DFT results

Calculations on silver pyrotungstate (Ag₂W₂O₇) in P1̄, triclinic with r²SCAN yield a bulk modulus K of 66 GPa. Calculations on Hg₂AgBS₄ in Pmn2₁, orthorhombic with r²SCAN yield a bulk modulus K of 67 GPa. Calculations on Pd₂IrFeLa₂Sb₄ in P4mm, tetragonal ((1+1) SL) with MACE-MPA-0 (machine-learned potential) yield a bulk modulus K of 99 GPa. With r²SCAN, we obtain for Ru₂CaGeC in Cmcm, orthorhombic a bulk modulus K of 155 GPa. With r²SCAN, we obtain for Zr₃GeO₇ in C2/c, monoclinic a bulk modulus K of 65 GPa. Calculations on FeBa₂O₄ in P2₁/c, monoclinic with r²SCAN yield a bulk modulus K of 66 GPa. With r²SCAN, we obtain for Al₁₄Zn₃Ta₂Ge in I4/mmm, tetragonal a bulk modulus K of 105 GPa. With MACE-MPA-0 (machine-learned potential), we obtain for NiCo₃Yb₂Si₄ in C222, orthorhombic a bulk modulus K of 115 GPa.